First-principles data

crystal; symmetry; method; remark; magnetic moment [μB per formula unit]
SnSrO2; No. 15; r2SCAN meta-GGA; -; 0.00
Co2Pu; No. 227; v2-sregTM; doubtful; 3.19
Pa2O5; No. 65; r2SCAN meta-GGA; -; 0.00
CrAgO2; No. 12; DFT (PBE); -; 0.00
ScTl2NaF6; No. 123; r2SCAN meta-GGA; -; 0.00
Ni2SrGe; No. 194; r2SCAN+rVV10; -; 0.00
Ti4Sr3BaO12; No. 107; r2SCAN meta-GGA; -; 0.00
SnEuSeTe; No. 166; rVV10+U; another spin order may be lower; 7.0
SiP2N4S; P21; r2SCAN meta-GGA; -; 0.00
skutterudite NiSb3; -; r2SCAN meta-GGA; -; 0.00
CuLuPbSe2S; No. 63; r2SCAN meta-GGA; -; 0.00
CaThN2; I41/amd; r2SCAN meta-GGA; -; 0.00
In4AgNi; No. 125; r2SCAN meta-GGA; -; 0.00
Fe2MnCa3O8; No. 31; r2SCAN meta-GGA; -; 0.00
Li2Mg2HfSe5; C2/m; r2SCAN meta-GGA; -; 0.00
Sr7MnAl16Si16O64; P-3; r2SCAN meta-GGA; the magnetic order is undecided; 5.00
ZnTi2P3O12; No. 167; r2SCAN+U; -; 1.00
PdSr3As2; No. 62; r2SCAN+rVV10; -; 0.00
Gd6Pd7Cd; R-3; PBE+U; another spin order may be lower; 44.03
Sn3Eu2Ge4; No. 64; PBE+U; another spin order may be lower; 14.23
Mn5SbCo2O12; No. 12; PBE+U; another spin order may be lower; 24.0
ilmenite TiCoO3; -; rVV10; in its own antiferromagnetic order; 0.00
AlLaBa; No. 44; r2SCAN meta-GGA; -; 0.00
Al5GaIn2As8; No. 111; r2SCAN+rVV10; -; 0.00